Formula & Space group & Method & Result \\
\hline
triclinic HfZr4C4 & P-1 & r²SCAN & unit cell volume (Z = 2) 260.1 Å³; volume per atom 14.45 Å³ \\
cubic MoNi2Cu & Fm-3m & GGA-PBEsol & unit cell volume 190.2 Å³; number of formula units Z 4 \\
LaSF & P4/nmm & r²SCAN+rVV10 & conventional cell volume 113.2 Å³; number of formula units Z 2 \\
orthorhombic ordered Sn0.1Ge0.9 & Imm2 & PET-MAD-S 1.6 (machine-learned potential) & unit cell volume 483.2 Å³; number of atoms in the cell 20 \\
monoclinic OsReCN3 & P2_1 & r²SCAN & cell volume (12 atoms) 109.0 Å³ \\
trigonal Zn3SSeTe & P3m1 & PET-OMat-S+D3(BJ) (machine-learned potential) & unit-cell volume (Z = 2) 280.2 Å³; volume per atom 23.35 Å³ \\
tetragonal SrCaRu2Ge2 & P4mm & GGA-PBEsol & unit cell volume 128.7 Å³; number of formula units Z 1 \\
rhombohedral ZnSnAsP & R3m & r²SCAN & volume of the unit cell (hexagonal axes) 287.5 Å³; number of atoms in the cell 12; volume per atom 23.96 Å³ \\
SnGe & Imm2 & revPBE & cell volume 377.5 Å³; number of formula units Z 6 \\
rhombohedral Pt5Cu3 & R-3m & EAM (force field) & volume of the conventional unit cell (hexagonal axes) 321.1 Å³; number of formula units Z 3; volume per atom 13.38 Å³ \\
PbZn5S6 & P3m1 & MACE-MPA-0+D3(BJ) (machine-learned potential) & volume of the unit cell (Z = 1) 255.7 Å³; volume per atom 21.31 Å³ \\
tetragonal ZrTiTa2Si2 & I4mm & r²SCAN+SOC & unit cell volume (12 atoms) 208.6 Å³ \\
Pb2P2O7 & C2/m & GGA-PBEsol & unit cell volume (Z = 2) 330.2 Å³ \\
cubic Ga4As3Bi & P-43m & GGA-PBEsol & unit cell volume 198.0 Å³; number of atoms in the cell 8 \\
monoclinic ordered Mg0.5Zn0.5O & Pm & GGA-PBE & cell volume 197.9 Å³; number of atoms in the cell 16; volume per atom 12.37 Å³ \\
orthorhombic Gd3Co3Ga & Cmcm & r²SCAN & unit-cell volume (Z = 4) 552.4 Å³; volume per atom 19.73 Å³ \\
orthorhombic La2Br4ICl & Amm2 & GGA-PBEsol & volume of the unit cell 516.0 Å³; number of formula units Z 2 \\
Cd2PI & P3m1 & rev-vdW-DF2 & unit-cell volume (Z = 1) 128.1 Å³ \\
orthorhombic strontium peroxide (SrO2) & Cmcm & r²SCAN & unit cell volume (Z = 4) 208.5 Å³; volume per atom 17.37 Å³ \\
orthorhombic AsN2F5 & Immm & PET-MAD-S 1.6+D3(BJ) (machine-learned potential) & volume of the unit cell (16 atoms) 245.3 Å³ \\
tetragonal gadolinium cuprate (Gd2CuO4) & I4/mmm & GGA-PBE & unit-cell volume (Z = 2) 183.2 Å³; volume per atom 13.09 Å³ \\
cubic WRu2Al & Fm-3m & GGA-PBEsol & unit cell volume 223.8 Å³; number of atoms in the cell 16 \\
orthorhombic Cd4LaZn & Pmma & PET-OMAD-S (machine-learned potential) & conventional cell volume 269.4 Å³; number of formula units Z 2; volume per atom 22.45 Å³ \\
CrB-type zirconium monosilicide & - & PET-OMat-S (machine-learned potential) & conventional cell volume 141.7 Å³; number of atoms in the cell 8; volume per atom 17.71 Å³ \\